BaTiO3 (C2/c) | HSE06 | calculated E_gap: 4.86 eV; vs experimental value: BaTiO3 (perovskite, P4mm): band gap 3.3 eV (approximate)
tetragonal NiRuW2 (No. 123) | LDA | DOS within ~0.2 eV of EF: 0.548 states/eV per atom | mean magnitude of the group velocity on the Fermi surface: 5.205 10⁵ m/s
orthorhombic SnSc2As (No. 63) | r²SCAN | modulus of rigidity: 46.8 GPa | Young's modulus of elasticity: 118 GPa | transverse contraction ratio: 0.26 | volumetric mass density: 5.28 g/cc | bulk modulus −V(∂P/∂V): 80.7 GPa | universal elastic anisotropy (AU): 0.81
monoclinic SrTeF6 (No. 12) | DD-r²SCANH+SOC | calculated E_gap: 8.19 eV
(Nb,U)Ox-inserted amorphous SiO2/HfO2 (inserted cations: 75% Nb, 25% U) | r²SCAN (remark: a learned potential made the glass) | change in threshold voltage: -0.193 V | increase in total thickness (Δd): 3.56 Å | energy difference ΔE per cation relative to the parent oxide crystal: 0.117 eV
monoclinic SnCdCu2Te3S (010) (No. 8), terminated by Cu over 2 Te, from the bulk band edges | HSE06 | surface EA: 4.95 eV
TiO(SO3) (Pnma) | r²SCAN+U+rVV10 | volumetric mass density: 3.29 g/cc | energy above the convex hull of competing phases: 75 meV/atom
Mn3RhAl4 (P2/m) | r²SCAN + SOC | Rh orbital moment for magnetization along the b axis: 0.003 μB
tetragonal Ag4Si (No. 114) | r²SCAN | reflectivity at 450 nm: 63 % | reflectivity at 550 nm: 64 % | reflectivity at 633 nm: 63 % | reflectivity at 650 nm: 63 %
orthorhombic Li2SbBS4 (No. 31) | r²SCAN + SOC | valence-band spin splitting Δv: 0.00 meV | conduction-band spin splitting: 0.00 meV
YSc(BO3)2 (R-3) | an independent-particle absorption spectrum (r²SCAN, shifted to HSE06's gap) | calculated blueshift of the optical absorption onset from the electronic band gap: 0.06 eV | birefringence at a wavelength of 589 nm: 0.057 | 589 nm refractive index: 1.79
trigonal SnSb4Se7 (No. 164) | r²SCAN+rVV10 | ΔHf: -0.30 eV atom⁻¹
Pt3Si (C2/m), (11-1) surface, ending in Pt over PtSi | r²SCAN | direction-averaged surface stress (tensile positive): 4.9 N/m
tetragonal Sn2Mg2Sr (No. 139), +2.4% strain along [110], no Poisson relaxation | HSE06 | DOS within ~0.2 eV of EF: 0.232 states/eV per atom | E_strained − E_unstrained: 3.049 meV/atom | σ (uniaxial, tension positive): 1.399 GPa
orthorhombic Al4Pt2MoTi (No. 47) | vdW-DF2 | DOS within ~0.2 eV of EF: 0.764 states/eV per atom
monoclinic Zn3MgCa3 (No. 11) | r²SCAN | interband part of Im ε(ω) at a photon energy of 3 eV: 3.3 | interband part of Im ε(ω) at a photon energy of 5 eV: 4.2